| Compound | Space group | Theory | Result |
|---|---|---|---|
| rhombohedral ScCuSe$_2$ | R$\bar{3}$m, no. 166 | r²SCAN | conventional cell volume (hexagonal axes) 300.4 Å³; number of formula units Z 3 |
| cubic PtPdSi | P$\bar{4}$3m, no. 215 | PET-OMat-S (machine-learned potential) | conventional cell volume (Z = 4) 188.4 Å³ |
| PdCoO$_2$ delafossite | - | PBEsol | conventional cell volume (hexagonal axes) 120.9 Å³; number of atoms in the cell 12 |
| tetragonal WIrCoAl | P4mm, no. 99 | r²SCAN | conventional cell volume 52.73 Å³; number of formula units Z 1 |
| KTlBr2 | R-3m | LDA | conventional cell volume (hexagonal axes) 393.7 Å³; number of formula units Z 3 |
| TiAgGa | P63/mmc | PBEsol | conventional cell volume 95.46 Å³; number of atoms in the cell 6 |
| trigonal NbTiS$_4$ | P$\bar{3}$m1, no. 164 | r²SCAN+D3(BJ) | conventional cell volume 114.4 Å³; number of formula units Z 1; volume per atom 19.07 Å³ |
| K3Fe2Co10As36 | P-3 | PBEsol | conventional cell volume (Z = 1) 836.4 Å³ |
| TiNbS | P4/nmm | rev-vdW-DF2 | conventional cell volume 98.34 Å³; number of formula units Z 2 |
| trigonal Rb$_2$LiRhBr$_6$ | P$\bar{3}$m1, no. 164 | r²SCAN+rVV10 | conventional cell volume (Z = 1) 288.2 Å³ |
| tetragonal Nb$_2$Rh$_3$In | P4/mmm, no. 123 | r²SCAN | conventional cell volume (6 atoms) 95.64 Å³ |
| hexagonal Sc$_3$Rh$_2$PdSn$_3$ | P$\bar{6}$2m, no. 189 | r²SCAN | conventional cell volume 169.5 Å³; number of atoms in the cell 9; volume per atom 18.83 Å³ |
| hexagonal Ti$_2$Mn$_3$Si | P6$_3$/mmc, no. 194 | PET-OMat-S (machine-learned potential) | conventional cell volume 152.7 Å³; number of atoms in the cell 12 |
| YPdO2 | R-3m | PBEsol | conventional cell volume (hexagonal axes) 185.4 Å³; number of formula units Z 3 |
| tetragonal La$_6$InGa | P4/mmm, no. 123 | r²SCAN+rVV10 | conventional cell volume 245.4 Å³; number of formula units Z 1 |
| hexagonal YC$_8$ | P6/mmm, no. 191 | vdW-DF3-opt2 | conventional cell volume (9 atoms) 93.58 Å³ |